First-principles data

We ran r2SCAN+U on CaFeP2O7 (space group No. 2) (at 300 K) and found that its force from third-order IFCs as % of that from second-order IFCs at classical thermal displacements is 13, its percentage contribution of four-phonon processes to the scattering of heat-carrying phonons is 17 and its percentage of κ_lat carried by phonon coherences is 36.

When GeP2Se6 (space group No. 146) (at 300 K) is calculated with r2SCAN+rVV10, the force from third-order IFCs as % of that from second-order IFCs at classical thermal displacements is 17, the percentage contribution of four-phonon processes to the scattering of heat-carrying phonons is 8 and the percentage of κ_lat carried by phonon coherences is 3.

We ran r2SCAN+rVV10 on NiGa2Se4 (space group No. 164) (at 600 K) and found that its force from third-order IFCs as % of that from second-order IFCs at classical thermal displacements is 26, its percentage contribution of four-phonon processes to the scattering of heat-carrying phonons is 9 and its percentage of κ_lat carried by phonon coherences is 2.

We ran DFT-r2SCAN on kyawthuite (BiSbO4) (at 300 K) and found that its force from third-order IFCs as % of that from second-order IFCs at classical thermal displacements is 13, its percentage contribution of four-phonon processes to the scattering of heat-carrying phonons is 10 and its percentage of κ_lat carried by phonon coherences is 4.

We ran DFT-r2SCAN on Ba2CuScO4 (space group No. 123) (at 300 K) and found that its force from third-order IFCs as % of that from second-order IFCs at classical thermal displacements is 17, its percentage contribution of four-phonon processes to the scattering of heat-carrying phonons is 13 and its percentage of κ_lat carried by phonon coherences is 7.

When Ba3CaSn2 (space group No. 72) (at 300 K) is calculated with DFT-r2SCAN, the force from third-order IFCs as % of that from second-order IFCs at classical thermal displacements is 20, the percentage contribution of four-phonon processes to the scattering of heat-carrying phonons is 10 and the percentage of κ_lat carried by phonon coherences is 11.

When AuScO2 (space group R-3m) (at 300 K) is calculated with DFT-r2SCAN, the force from third-order IFCs as % of that from second-order IFCs at classical thermal displacements is 19, the percentage contribution of four-phonon processes to the scattering of heat-carrying phonons is 14 and the percentage of κ_lat carried by phonon coherences is 1.

We ran DFT-r2SCAN on NiHf2S4 (space group No. 8) (at 300 K) and found that its force from third-order IFCs as % of that from second-order IFCs at classical thermal displacements is 17, its percentage contribution of four-phonon processes to the scattering of heat-carrying phonons is 4 and its percentage of κ_lat carried by phonon coherences is 1.